When YPdSb$_2$ [P4/nmm, no. 129] is calculated with DFT (r2SCAN), the electrons per atom (filled shells, Sb 5p) is 3.5 and the band centre from the Fermi level (filled shells, Sb 5p) is -3.19 eV.
When the point defect $\mathrm{H_{i}}$ in PdGeO$_4$ [C2/m, no. 12] is calculated with r²SCAN+rVV10 with HSE06 band edges (remark: further charges may be stable), the unpaired electrons (charge +1) is 0.00 and the unpaired electrons (charge 0) is 1.